Calculated properties

FePd in Pmma / MACE-MPA-0 (machine-learned potential) / cell volume: 55.97 Å³ / number of formula units Z: 2
La3Ge7 in Cmmm / r²SCAN / cell volume: 472.4 Å³ / number of formula units Z: 2
Mg2Pt2SnSi in P21/m / r²SCAN / cell volume (12 atoms): 214.0 Å³
Cs3RbTeHI in I4mm / r²SCAN / cell volume: 651.7 Å³ / number of atoms in the cell: 14
HfSnS2Te2 in P3m1 / rVV10 / cell volume (Z = 1): 168.5 Å³
HfPt2Ga in P63/mmc / HISS / cell volume (Z = 2): 134.9 Å³ / volume per atom: 16.86 Å³
RaMgAs2 in Fmm2 / r2SCAN+rVV10 / cell volume: 910.4 Å³ / number of formula units Z: 8
Hf17Ge18 in Cmcm / r²SCAN / cell volume (140 atoms): 2534 Å³
FePbGe in P42/mcm / PBEsol / cell volume (12 atoms): 209.6 Å³
LiScZr2Se6 in P-31m / r2SCAN+rVV10 / cell volume (10 atoms): 239.4 Å³
Hf2Ti2P in P-3m1 / HSE06 / cell volume (Z = 1): 95.85 Å³ / volume per atom: 19.17 Å³
PbTeO3 in P21/c / r²SCAN / cell volume (20 atoms): 366.2 Å³
K3O(OH) in R3c / r²SCAN / cell volume (hexagonal axes, 36 atoms): 641.9 Å³
Ba2NbSnO6 in Fm-3m / PBEsol / cell volume: 589.6 Å³ / number of formula units Z: 4 / volume per atom: 14.74 Å³
Cd3SbI3 in Pm / optB88-vdW / cell volume: 283.1 Å³ / number of atoms in the cell: 7
RbMgSb in P4/nmm / r²SCAN / cell volume (6 atoms): 204.9 Å³
B2 ScRh in Pm-3m / SCAN / cell volume (Z = 1): 32.70 Å³
ZrOTe in P63mc / rev-vdW-DF2 / cell volume: 118.0 Å³ / number of atoms in the cell: 6
KAu5 in P6/mmm / PET-OMAD-S (machine-learned potential) / cell volume: 124.2 Å³ / number of atoms in the cell: 6
InAgO in P4/mmm / PBE / cell volume (3 atoms): 54.38 Å³
TaWAl10 in P312 / PBE / cell volume: 190.2 Å³ / number of formula units Z: 1 / volume per atom: 15.85 Å³
Cd6S5Te in P3m1 / MACE-MPA-0 (machine-learned potential) / cell volume: 334.8 Å³ / number of formula units Z: 1 / volume per atom: 27.90 Å³
NbPt6Zn in P4/mmm / PBEsol / cell volume (8 atoms): 119.4 Å³
Rb3AuI2 in I4/mmm / r²SCAN / cell volume (12 atoms): 579.2 Å³